According to r2SCAN, cubic Laves phase YIr2 has a temperature coefficient of resistance (TCR) at room temperature of 0.35 % per K, a volume resistivity at 77 K of 14 uOhm cm, a resistivity of a 8 nm nanowire along the most favorable of the three axes at room temperature of 110 uOhm cm, an electronic mean free path λ at room temperature weighted by contribution to the current of 3.7 nm, a Drude relaxation time at room temperature of 10 fs and an electronic thermal conductivity LσT at room temperature (Wiedemann–Franz) of 10 W/(m·K).